Simulation summary

compound  symmetry  method  result
δ-GaSe  P63mc  PET-OMAD-S+D3(BJ) (machine-learned potential)  conventional cell volume 366.1 Å³; number of formula units Z 8
Ca<sub>3</sub>AsP  C2/c  r2SCAN+rVV10  conventional cell volume (Z = 8) 1152 Å³; volume per atom 28.79 Å³
CsIO<sub>3</sub>  R3m  DFT (PBEsol)  unit cell volume (hexagonal axes) 295.0 Å³; number of formula units Z 3
PbSbO<sub>2</sub>I  Cmcm  PBE0  unit cell volume (20 atoms) 443.0 Å³; volume per atom 22.15 Å³
Rh5Ni  P4/mmm  SevenNet-l3i5 (machine-learned potential)  unit cell volume (Z = 1) 83.02 Å³
TlNb6S8  P-3  r2SCAN meta-GGA  cell volume V (Z = 1) 276.6 Å³
CsLiCdSe2  I-4m2  LAK  volume of the conventional unit cell (10 atoms) 298.4 Å³
CaNiPd<sub>2</sub>Ga<sub>4</sub>  R-3m  r2SCAN meta-GGA  unit cell volume (hexagonal axes) 407.8 Å³; number of atoms in the cell 24; volume per atom 16.99 Å³
Mg3Cd3S5Se  P3m1  PET-OMAD-S (machine-learned potential)  volume of the unit cell (12 atoms) 290.7 Å³
Gd<sub>2</sub>AuGeSi<sub>2</sub>  Fmmm  PBE+U  volume of the unit cell (Z = 8) 1004 Å³; volume per atom 20.91 Å³
LaCoH6  R-3m  BLYP  conventional cell volume (hexagonal axes, Z = 3) 214.7 Å³; volume per atom 8.947 Å³
LuCuCoP<sub>2</sub>  I-4m2  PET-OMat-S (machine-learned potential)  unit cell volume 139.4 Å³; number of atoms in the cell 10
Fe<sub>7</sub>Co<sub>2</sub>  P-3m1  r2SCAN meta-GGA  cell volume V (Z = 1) 102.8 Å³; volume per atom 11.42 Å³
CdInSbTe  Pmn2<sub>1</sub>  r2SCAN+rVV10  unit cell volume (8 atoms) 277.7 Å³; volume per atom 34.71 Å³
Ni<sub>3</sub>GaAl<sub>3</sub>Si<sub>2</sub>  I-4m2  r2SCAN meta-GGA  volume of the conventional unit cell (Z = 2) 253.1 Å³; volume per atom 14.06 Å³
LaNiCu<sub>2</sub>  R-3m  r2SCAN meta-GGA  unit-cell volume (hexagonal axes) 217.1 Å³; number of formula units Z 3
Hf3Ti2N6  C2/m  r2SCAN meta-GGA  volume of the unit cell (Z = 2) 252.8 Å³
CuS2  Pa-3  DFT (PBE)  unit cell volume (Z = 4) 197.3 Å³
half-Heusler MgAuSn  F-43m  DFT (PBEsol)  cell volume V 264.6 Å³; number of formula units Z 4
CdHg<sub>2</sub>Zn<sub>3</sub>S<sub>6</sub>  Cm  DFT (PBEsol)  unit cell volume 530.3 Å³; number of atoms in the cell 24
α-SnS  Pnma  r2SCAN+rVV10  unit-cell volume (Z = 4) 196.5 Å³; volume per atom 24.56 Å³
Hf<sub>3</sub>InN<sub>4</sub>  Pm-3m  DFT (PBE)  unit-cell volume (8 atoms) 96.89 Å³
PdPtSe<sub>2</sub>  Pmmm  r2SCAN meta-GGA  unit cell volume (Z = 1) 87.12 Å³; volume per atom 21.78 Å³
Ni2TaAl  Fm-3m  revTPSS  unit cell volume 207.0 Å³; number of formula units Z 4